Within optB88-vdW, NbIr (P4/mmm) is found to have a unit cell volume of 32.16 Å³ and a number of atoms in the cell of 2.

Within DFT-HSE06, Ba₂ScSi₂O₇Br (No. 100) is found to have a volume of the conventional unit cell (Z = 2) of 420.7 Å³.

Within DFT-r2SCAN, SrFeH8 (I4mm) is found to have a volume of the unit cell of 163.4 Å³, a number of atoms in the cell of 20 and a volume per atom of 8.170 Å³.

GeC₃ (No. 115) was studied in GFN1-xTB (tight binding), where its volume of the conventional unit cell equals 34.49 Å³ and its number of formula units Z equals 1.

Cr₂Fe (No. 69) was studied in DFT-r2SCAN, where its volume of the unit cell (12 atoms) equals 155.4 Å³.

monoclinic HfO₂ was studied in PET-MAD-S 1.6 (machine-learned potential), where its unit cell volume (Z = 4) equals 138.8 Å³.

ordered Sn₀.₇₅Si₀.₂₅ (No. 156) was studied in DFT-PBEsol, where its unit cell volume (4 atoms) equals 122.4 Å³ and its volume per atom equals 30.59 Å³.

Cs₃RbClI₃ (No. 166) was studied in MACE-MPA-0 (machine-learned potential), where its unit-cell volume (hexagonal axes) equals 1113 Å³ and its number of formula units Z equals 3.

Co₂₃Rh₂₄AuAs₂₄ (No. 6) was studied in DFT-r2SCAN, where its conventional cell volume equals 941.8 Å³, its number of formula units Z equals 1 and its volume per atom equals 13.08 Å³.

Within DFT (LDA), Al5Bi3Se3 (Pmm2) is found to have a cell volume V of 317.5 Å³, a number of formula units Z of 1 and a volume per atom of 28.87 Å³.

Within DFT-HSE06, ZrCo₃Al₂ (No. 123) is found to have a conventional cell volume (6 atoms) of 75.66 Å³ and a volume per atom of 12.61 Å³.

LiBaLaTe₃ (No. 63) was studied in DFT-PBE, where its conventional cell volume equals 845.3 Å³ and its number of atoms in the cell equals 24.

Within AM05, AlB2-type ZrB₂ (No. 191) is found to have a unit cell volume of 30.08 Å³ and a number of formula units Z of 1.

Within revPBE+D3, Na₂CdGe₂Se₆ (No. 9) is found to have a cell volume of 1155 Å³ and a number of atoms in the cell of 44.

MgGeN₂ (No. 160) was studied in PBEsol+D3(BJ), where its unit-cell volume (hexagonal axes, Z = 3) equals 143.7 Å³.

Within DFT-PBEsol, HfZrGe₂O₈ (No. 119) is found to have a volume of the unit cell of 280.0 Å³ and a number of formula units Z of 2.

Within DFT-PBEsol, WP (No. 187) is found to have a unit cell volume (2 atoms) of 28.58 Å³.

Within DFT-r2SCAN, V3Rh3Pd2 (Immm) is found to have a volume of the conventional unit cell of 221.1 Å³ and a number of formula units Z of 2.

Lu₄Se₅ (No. 87) was studied in DFT-r2SCAN, where its unit-cell volume equals 435.6 Å³, its number of atoms in the cell equals 18 and its volume per atom equals 24.20 Å³.

Within DFT (LDA), ZnIn₃AsTe₄ (No. 1) is found to have a unit-cell volume of 279.8 Å³ and a number of formula units Z of 1.

Cr3Si-type V₃Ge was studied in MS2, where its volume of the unit cell equals 105.1 Å³ and its number of atoms in the cell equals 8.

Within DFT-r2SCAN, ordered HgSnP₁.₅Sb₀.₅ (No. 5) is found to have a unit-cell volume (16 atoms) of 441.6 Å³.

Pb₄SSeTe₂ (No. 47) was studied in DFT-PBEsol, where its unit cell volume equals 243.7 Å³, its number of formula units Z equals 1 and its volume per atom equals 30.46 Å³.

Within DFT (LDA), BaRhSiO₆ (No. 149) (remark: doubtful) is found to have a cell volume of 119.0 Å³ and a number of formula units Z of 1.